Simulation summary

* BaCa₂SbP in P4mm: r2SCAN+rVV10 cell volume per atom 37.7 Å³ per atom
* ordered Ba₀.₅Ca₀.₅SnO₃ in Pmn2₁: r²SCAN ratio of bulk to shear moduli (K/G) 1.83, longitudinal sound velocity vL 6.53 km s⁻¹, sound velocity vT (shear mode) 3.67 km s⁻¹, vm 4.08 km s⁻¹, Debye temperature (ΘD) 512 K, minimum lattice thermal conductivity 1.4 W/m-K
* NiO in Fm-3m, (100) surface: r2SCAN+U surface energy γ 1.14 J/m2
* P4/mmm MnIr(101) on P21/c La2Si2O7(001): r2SCAN+rVV10 (remark: this method failed a lab check: work of separation) work of separation W_sep 1.35 J/m2
* FrZn₂Br₅ in P2₁/m: r2SCAN+rVV10 E_f -1.24 eV per atom
* Sc4CoCu2Al in R-3m: r²SCAN imaginary dielectric function ε2 (interband only) at 3 eV 11, imaginary dielectric function ε2 (interband only) at 5 eV 8.4
* Na2PbNiO4 in P2/m: r²SCAN cell volume per atom 11.9 Å³ per atom
* Hf₂Mn₃Fe in R3̄m, neutral V_Mn, under manganese-rich conditions: r²SCAN E_f (unrelaxed) 2.59 eV, change in total magnetic moment 0.9 μB